Calculations on a (11-20)-oriented surface of Au1 In1 Sb1 (P3m1) (slab thickness = 8.1 Å) with DFT-LDA yield a D(E) averaged from about 0.2 eV below to about 0.2 eV above E_F of 0.507 states/eV per atom.